Calculated properties

Ac3I (P-6m2, #187) by r2SCAN => density 7.60 g/cc, formation energy with respect to competing phases 37 meV per atom, atomization energy per atom 3.55 eV/atom, electronic DOS g(EF) 0.67 per eV per atom
Ni5TiO2F10 (P-42_1m, #113) by r2SCAN+U => density 4.71 g/cc, formation energy with respect to competing phases 64 meV per atom